First-principles data

Formula; Symmetry; Method; Result
MoTi₂S₄Se₂; P6̄m2; HSE06+D3(BJ); "unit cell volume (9 atoms) 169.3 Å³; volume per atom 18.81 Å³"
α-nickel(II) molybdate; -; r2SCAN+U+rVV10; unit cell volume (Z = 8) 584.6 Å³
WV; Fd3̄m; MACE-MPA-0 (machine-learned potential); unit cell volume (16 atoms) 239.5 Å³
Ca2ScNbO6; P4/mmm; MACE-MPA-0 (machine-learned potential); "unit cell volume (10 atoms) 132.9 Å³; volume per atom 13.29 Å³"
MoSiC₂; R3m; DFT (PBE); "unit cell volume (hexagonal axes) 140.4 Å³; number of formula units Z 3; volume per atom 11.70 Å³"
YSr₂N₂; P3̄m1; r2SCAN meta-GGA; "unit cell volume 112.5 Å³; number of atoms in the cell 5"
chalcopyrite lithium indium ditelluride; I4̄2d; SCAN; "unit cell volume (Z = 4) 531.0 Å³; volume per atom 33.19 Å³"
UMoC2; Pnma; r2SCAN meta-GGA; "unit cell volume 202.9 Å³; number of formula units Z 4"
K2TeCl4I2; I4/mmm; DFT (PBEsol); unit cell volume (Z = 2) 598.4 Å³
chalcopyrite AISe; I4̄2d; HSE06 hybrid DFT; unit cell volume (Z = 4) 452.3 Å³
copper ditelluride; Pnnm; r2SCAN+rVV10; "unit cell volume (6 atoms) 147.4 Å³; volume per atom 24.56 Å³"
boron monoselenide; Fmm2; rev-vdW-DF2; "unit cell volume 263.6 Å³; number of atoms in the cell 16"
AgBa₂O₂Cl; R3̄m; r2SCAN+rVV10; "unit cell volume (hexagonal axes) 460.1 Å³; number of atoms in the cell 18"
SbSF; Pnma; r2SCAN meta-GGA; unit cell volume (12 atoms) 273.0 Å³
hexagonal boron nitride; -; DFT-LDA; "unit cell volume 34.65 Å³; number of formula units Z 2"
PbCd₅Se₆; P3̄m1; DFT (PBEsol); "unit cell volume 277.0 Å³; number of atoms in the cell 12"
Al₄In₂Ag₅LiSe₁₂; I4̄; DFT (PBEsol); "unit cell volume 1195 Å³; number of atoms in the cell 48"
Co₁₇La₂; R3̄m; DFT (PBEsol); "unit cell volume (hexagonal axes, Z = 3) 715.3 Å³; volume per atom 12.55 Å³"
In₂B₂N₃P; Cm; rev-vdW-DF2; "unit cell volume 199.4 Å³; number of formula units Z 2"
Ga₃ZnLa; I4mm; r2SCAN meta-GGA; "unit cell volume (Z = 2) 198.4 Å³; volume per atom 19.84 Å³"
ZrSnS4; P-3m1; r2SCAN+rVV10; "unit cell volume (Z = 1) 137.5 Å³; volume per atom 22.91 Å³"
Rb₂CsAs; Fm3̄m; HSE06 hybrid DFT; unit cell volume (16 atoms) 639.1 Å³
CuYBaTe₃; Cmcm; r2SCAN meta-GGA; "unit cell volume (Z = 4) 757.2 Å³; volume per atom 31.55 Å³"
CuYTe₂; P6₃mc; HSE06 hybrid DFT; "unit cell volume 229.3 Å³; number of formula units Z 2"